Simulation summary

## trigonal magnesium orthosilicate in P-3m1, no. 164
PET-OMat-S+D3(BJ) (machine-learned potential) results
unit cell volume: 146.6 Å³
number of atoms in the cell: 14
volume per atom: 10.47 Å³

## Zr4Rh2N in Fd-3m
r2SCAN meta-GGA results
conventional cell volume (112 atoms): 1904 Å³

## AgAu3Sn2 in Cmcm
r2SCAN meta-GGA results
conventional cell volume: 528.5 Å³
number of formula units Z: 4

## monoclinic Bi3S2SbSe3Te in Cm, no. 8
rev-vdW-DF2 results
volume of the conventional unit cell (20 atoms): 569.6 Å³

## orthorhombic FeNi4Pd2Pt in Pmmm, no. 47
PET-OMat-S (machine-learned potential) results
volume of the conventional unit cell: 102.1 Å³
number of formula units Z: 1
volume per atom: 12.77 Å³

## cubic BCu2Pd6 in Fm-3m, no. 225
mBEEF results
unit cell volume (Z = 4): 490.7 Å³

## Co2SiGe in P21
r2SCAN meta-GGA results
volume of the unit cell: 90.02 Å³
number of formula units Z: 2

## α-tin
PBE+D3(BJ) results
conventional cell volume: 284.0 Å³
number of atoms in the cell: 8
volume per atom: 35.50 Å³

## RbW2MoO8 in P-3m1
r2SCAN+U results
unit-cell volume (Z = 1): 222.1 Å³
volume per atom: 18.51 Å³

## TlSr2AsCl2 in P-6m2
r2SCAN meta-GGA results
cell volume V (Z = 1): 193.3 Å³

## Zr3TiN4 in Cmmm
DFT (PBEsol) results
volume of the unit cell: 179.4 Å³
number of formula units Z: 2

## cubic GaSi3 in Fm-3m, no. 225
DFT-LDA results
unit-cell volume (16 atoms): 240.4 Å³